First-principles data

1. tetragonal Sr2Ni3RhSn4 in P-4m2, #115: r2SCAN permittivity at 633 nm (ε1) -5.6, permittivity at 633 nm (ε2) 11
2. I4/mcm Fe2B(101) on C2/m Ni3Sn4(100): r2SCAN+rVV10 shortest distance across 1.93 Å, contact potential -0.12 eV
3. hexagonal HfPtGe in P6_3mc, #186: r2SCAN density 13.96 g/cm³, mean distance to the nearest neighbour 2.617 Å, lattice constant a 4.278 Å, lattice constant c 6.699 Å, shortest distance from Pt to another atom 2.570 Å
4. orthorhombic Cd3TeS2 in Fdd2, #43, substitutional Tb on the Cd site, site 16b at 0.0 0.24 0: HSE06 (remark: 4f levels left out) transition level above valence band (+1/0) 1.65 eV, transition level below conduction band (+1/0) 0.02 eV
5. NaB6C in Amm2: HSE06 longest distance from B to its first shell of neighbours 1.889 Å
6. trigonal LaHfTaO6 in P312, #149: r2SCAN magnetic moment 0.0 μB/atom
7. L10 AuCu in P4/mmm, #123, -2.4% uniaxial strain along [001]: PBEsol (remark: without LO-TO splitting) highest zone-center phonon 205 cm-1
8. triclinic HgIn31O48 in P-1, #2: r2SCAN (remark: the magnetic order is undecided) magnetic moment 0.0 μB/atom
9. orthorhombic germanium(II) oxide in P2_12_12_1, #19: r2SCAN (remark: signs depend on the cell's orientation) Pockels coefficient (r41) -1.74 pm/V, Pockels coefficient (r52) -0.50 pm/V, Pockels coefficient (r63) 0.42 pm/V
10. monoclinic InNbO4(010) grown on trigonal CaCd2Sb2(0001): r2SCAN+rVV10 work of separation 0.83 J/m², shortest distance across 2.26 Å, interface dipole 0.50 eV
11. monoclinic TaOI2 in C2/m, #12, Ta-site vacancy, in equilibrium with the phases into which the crystal would decompose: r2SCAN+rVV10 with HSE06 band edges (remark: further charges may be stable) formation energy with Fermi level at valence band top (charge -1) 5.43 eV, formation energy with Fermi level at valence band top (charge -2) 6.69 eV, formation energy with Fermi level at valence band top (charge -3) 8.00 eV
12. famatinite-type Cu3AsSe4: r2SCAN volume 21 Å³/atom
13. tetragonal RuSi2 in I4/mcm, #140: SevenNet-0 (machine-learned potential) (remark: without LO-TO splitting) highest zone-center phonon 379 cm-1
14. tetragonal Ti5Se4(110) grown on cubic TiN(100): r2SCAN+rVV10 work of separation 1.05 J/m², shortest distance across 2.15 Å, contact potential 0.677 eV
15. rhombohedral Zn3Al2S6 in R3, #146: r2SCAN shear modulus 30 GPa, Young's modulus 76 GPa
16. rhombohedral Sc2MgPd4Ga in R-3m, #166: r2SCAN interband ε2 (3 eV) 8.6, interband ε2 (5 eV) 9.2
17. rock-salt titanium monocarbide, -1.5% uniaxial strain along [001]: HSE03 density of states within about 0.2 eV of the Fermi level 0.104 states/eV per atom, energy relative to the unstrained cell 3.535 meV/atom, uniaxial stress, positive in tension -7.970 GPa
18. Ca2AgRuO6 in R3: HSE06 calculated band gap 1.1 eV
19. trigonal Mn2Ga2Si in P-3m1, #164: r2SCAN with spin–orbit coupling magnetic anisotropy constant 1.09 MJ/m³, magnetic anisotropy energy 0.24 meV per magnetic atom, magnetic anisotropy field 3.6 T, magnetic hardness parameter 1.53, bound on the energy product 115 kJ/m³, spin magnetisation 0.76 T
20. trigonal Cd3Zn3S5Se in P3m1, #156: LDA electron effective mass 0.11 m_e
21. SrZnO2 in P3121, (10-10) surface, 6.5 Å film: PBEsol surface electron affinity 2.3 eV
22. tetragonal Ti2Si (112) in I4/mcm, #140: PBEsol surface energy 2.4 J/m2
23. hexagonal Mg6ZnAl in P-6m2, #187: PBEsol density of states within about 0.4 eV of the Fermi level 0.382 states/eV per atom
24. tetragonal Pd5SbAs in P4/mmm, #123: r2SCAN states at the Fermi level 0.67 per eV per atom